Simulation summary

Formula; Symmetry; Method; Result
InP (indium phosphide); -; at 0 K, r2SCAN; "maximum r_ij^S 2.94 pm/V; highest clamped EO figure of merit n³r 89.1 pm/V; best-direction ratio of clamped n³r to the dielectric constant along the field 7.03 pm/V"
BiGaO3 (bismuth gallium oxide); Cm; at 0 K, r2SCAN; "maximum r_ij^S 24.83 pm/V; clamped (n³r)_max 291.4 pm/V; maximum clamped n³r/ε (ε along the applied field) 9.57 pm/V"
defect chalcopyrite cadmium indium telluride; I-4; at 0 K, r2SCAN+rVV10; "maximum r_ij^S 6.91 pm/V; highest clamped EO figure of merit n³r 171.6 pm/V; best-direction ratio of clamped n³r to the dielectric constant along the field 15.00 pm/V"
NaAlWO5 (sodium aluminum tungsten oxide); Cc; at 0 K, PBEsol; "maximum r_ij^S 17.60 pm/V; highest clamped EO figure of merit n³r 142.2 pm/V; maximum clamped n³r/ε (ε along the applied field) 8.71 pm/V"
Ge2 K4 Si1 Te6; P1; at 0 K, r2SCAN; "maximum r_ij^S 16.97 pm/V; clamped (n³r)_max 303.7 pm/V; maximum clamped n³r/ε (ε along the applied field) 16.24 pm/V"
Cl4 O3 Ta2; Pnma; at 0 K, the Pockels tensor; "maximum r_ij^S 0.00 pm/V; best-direction ratio of clamped n³r to the dielectric constant along the field 0.00 pm/V; highest clamped EO figure of merit n³r 0.00 pm/V"
Cs2V4O11 (cesium vanadium oxide); Pmm2; at 0 K, r2SCAN; "maximum r_ij^S 10.32 pm/V; highest clamped EO figure of merit n³r 64.4 pm/V; best-direction ratio of clamped n³r to the dielectric constant along the field 5.45 pm/V"
NaZrMnH6 (sodium zirconium manganese hydride); F-43m; at 0 K, r2SCAN; "maximum r_ij^S 16.01 pm/V; clamped (n³r)_max 420.4 pm/V; maximum clamped n³r/ε (ε along the applied field) 17.46 pm/V"
F2 O3 Sc1 Ta1; Pba2; at 0 K, r2SCAN; "maximum r_ij^S 43.57 pm/V; clamped (n³r)_max 356.7 pm/V; maximum clamped n³r/ε (ε along the applied field) 11.73 pm/V"
KLaF4 (potassium lanthanum fluoride); Cm; at 0 K, r2SCAN; "maximum r_ij^S 1.98 pm/V; clamped (n³r)_max 7.2 pm/V; maximum clamped n³r/ε (ε along the applied field) 0.87 pm/V"
RbIO3; R3m; at 0 K, r2SCAN; "maximum r_ij^S 8.15 pm/V; maximum clamped n³r/ε (ε along the applied field) 6.61 pm/V; clamped (n³r)_max 48.4 pm/V"
Sr(N3)2 (strontium azide); Fddd; at 0 K, the Pockels tensor; "maximum r_ij^S 0.00 pm/V; maximum clamped n³r/ε (ε along the applied field) 0.00 pm/V; clamped (n³r)_max 0.0 pm/V"
PbLaAlS4 (lead lanthanum aluminum sulfide); P21; at 0 K, r2SCAN; "maximum r_ij^S 15.02 pm/V; clamped (n³r)_max 245.9 pm/V; maximum clamped n³r/ε (ε along the applied field) 6.17 pm/V"
Sr3Ga2TiO8 (strontium gallium titanium oxide); Pc; at 0 K, r2SCAN; "maximum r_ij^S 19.89 pm/V; clamped (n³r)_max 167.9 pm/V; maximum clamped n³r/ε (ε along the applied field) 4.80 pm/V"
Na1 P2 S6 Sb1; P21; at 0 K, r2SCAN+rVV10; "maximum r_ij^S 12.71 pm/V; clamped (n³r)_max 184.8 pm/V; maximum clamped n³r/ε (ε along the applied field) 15.32 pm/V"
Tl2ZnI4 (thallium zinc iodide); I-42m; at 0 K, r2SCAN+rVV10; "maximum r_ij^S 6.21 pm/V; clamped (n³r)_max 77.0 pm/V; maximum clamped n³r/ε (ε along the applied field) 3.96 pm/V"
KLiHgS2 (potassium lithium mercury sulfide); P3m1; at 0 K, r2SCAN+rVV10; "maximum r_ij^S 14.90 pm/V; highest clamped EO figure of merit n³r 188.6 pm/V; best-direction ratio of clamped n³r to the dielectric constant along the field 14.86 pm/V"
AgNbO3; R3c; at 0 K, r2SCAN; "maximum r_ij^S 34.42 pm/V; clamped (n³r)_max 493.9 pm/V; maximum clamped n³r/ε (ε along the applied field) 12.51 pm/V"
Ba1 H2 N2 Ra1; P4mm; at 0 K, PBEsol; "maximum r_ij^S 14.70 pm/V; highest clamped EO figure of merit n³r 169.4 pm/V; maximum clamped n³r/ε (ε along the applied field) 8.00 pm/V"
Ag2HgI4 (silver tetraiodomercurate); P-42m; at 0 K, r2SCAN+rVV10; "maximum r_ij^S 13.05 pm/V; highest clamped EO figure of merit n³r 155.0 pm/V; best-direction ratio of clamped n³r to the dielectric constant along the field 17.32 pm/V"
LiAgNb2O6 (lithium silver niobium oxide); R3; at 0 K, r2SCAN+rVV10; "maximum r_ij^S 29.19 pm/V; clamped (n³r)_max 361.2 pm/V; maximum clamped n³r/ε (ε along the applied field) 12.00 pm/V"
Ag1 Ge1 La1 S4; Ama2; at 0 K, r2SCAN+rVV10; "maximum r_ij^S 5.32 pm/V; clamped (n³r)_max 93.3 pm/V; maximum clamped n³r/ε (ε along the applied field) 6.98 pm/V"
β-boron oxide; -; at 0 K, r2SCAN; "maximum r_ij^S 0.42 pm/V; maximum clamped n³r/ε (ε along the applied field) 0.34 pm/V; clamped (n³r)_max 2.1 pm/V"